HCoO2 in Cmc21 by optPBE-vdW => formation energy per atom -1.2 eV/atom